First-principles data

Crystal	Symmetry	Functional	Result
Ag2HgGeTe4	I-42m	r2SCAN+rVV10	volume of the unit cell (Z = 2) 506.2 Å³; volume per atom 31.64 Å³
double perovskite Ca2MgWO6	-	r2SCAN+rVV10	unit cell volume (Z = 2) 229.0 Å³
Mg4SnGeO8	P3m1	MACE-MPA-0 (machine-learned potential)	unit cell volume 168.1 Å³; number of formula units Z 1; volume per atom 12.00 Å³
tetragonal ScW2Al4	I4/mmm	HSE06 hybrid DFT	cell volume V (14 atoms) 230.0 Å³
InAlGaN3	Pmn21	r2SCAN meta-GGA	conventional cell volume (Z = 2) 147.7 Å³; volume per atom 12.31 Å³
Cr2Mn3C2	C2/c	r2SCAN meta-GGA	volume of the unit cell (Z = 4) 286.2 Å³
tetragonal SnSO4	I41/amd	HSE06 hybrid DFT	volume of the unit cell 349.0 Å³; number of formula units Z 4
orthorhombic LiMgLa2Ru2Si4	C222	HSE06 hybrid DFT	volume of the conventional unit cell 363.6 Å³; number of formula units Z 2; volume per atom 18.18 Å³
trigonal Pa3IBr7	P3m1	r2SCAN+rVV10	cell volume V (Z = 1) 350.6 Å³; volume per atom 31.87 Å³
monoclinic Pd5AuC2	C2	DFT (PBEsol)	cell volume (16 atoms) 210.6 Å³
trigonal LaFeN2	P3121	r2SCAN meta-GGA	cell volume V (12 atoms) 173.6 Å³
orthorhombic Au4LiPd2	Immm	HSE06 hybrid DFT	cell volume (Z = 2) 226.7 Å³
hexagonal Ge3P4	P63/m	PET-MAD-S 1.6 (machine-learned potential)	cell volume V 332.8 Å³; number of formula units Z 2
Co8Rh15WS32	R-3m	r2SCAN meta-GGA	unit-cell volume (hexagonal axes, Z = 3) 2851 Å³; volume per atom 16.97 Å³
cubic PdCuSn2	Fm-3m	rSCAN	conventional cell volume (16 atoms) 298.4 Å³; volume per atom 18.65 Å³
orthorhombic LaSeF	Cmcm	r2SCAN meta-GGA	unit cell volume (12 atoms) 320.4 Å³; volume per atom 26.70 Å³
MgRu16Zn2Si	C2/m	r2SCAN meta-GGA	volume of the unit cell 1110 Å³; number of formula units Z 4; volume per atom 13.87 Å³
Gd12Co4Cu3	Immm	r2SCAN meta-GGA	conventional cell volume 937.1 Å³; number of formula units Z 2
trigonal Ga4As3Sb	P3m1	SG4	unit cell volume 191.9 Å³; number of formula units Z 1
monoclinic SiO2	C2	SevenNet-0+D3(BJ) (machine-learned potential)	unit cell volume 360.9 Å³; number of formula units Z 8; volume per atom 15.04 Å³
orthorhombic CaPbSe2	Cmmm	MS-PBEl	unit cell volume 228.1 Å³; number of atoms in the cell 8; volume per atom 28.51 Å³
trigonal MnTaNb	P3m1	DFT (PBEsol)	cell volume 45.50 Å³; number of atoms in the cell 3
LuMn4Si3	Cmcm	r2SCAN meta-GGA	unit cell volume 445.4 Å³; number of formula units Z 4
trigonal BiSI	P3m1	r2SCAN+D4	conventional cell volume (3 atoms) 99.48 Å³
rhombohedral Li2Co2Rh2Ga5	R-3m	r2SCAN meta-GGA	conventional cell volume (hexagonal axes, 33 atoms) 430.0 Å³
Cs3AcAsO3(AsO4)	P3m1	r2SCAN meta-GGA	volume of the unit cell (13 atoms) 282.0 Å³
TiNi7BeGa3	P2/m	r2SCAN meta-GGA	cell volume V (12 atoms) 136.4 Å³
orthorhombic TlY2CoO5	Immm	r2SCAN meta-GGA	cell volume 234.0 Å³; number of formula units Z 2
monoclinic Ba7CuFe6F34	C2/m	r2SCAN+U	conventional cell volume (Z = 2) 1456 Å³
monoclinic Si5Ge3C2	Cm	DFT (PBEsol)	conventional cell volume 326.9 Å³; number of atoms in the cell 20; volume per atom 16.35 Å³
orthorhombic CuAl3Te5	C2221	r2SCAN+rVV10	conventional cell volume 1057 Å³; number of formula units Z 4
inverse spinel Fe2TiO4	Imma	vdW-DF2	conventional cell volume 321.4 Å³; number of formula units Z 4